Computed values

compound; symmetry; theory; max. principal κ_L (300 K, BTE, r2SCAN) [W/(m K)]
tetragonal As1 Bi1 O1 Sr4; I4mm; r2SCAN+rVV10; 2.08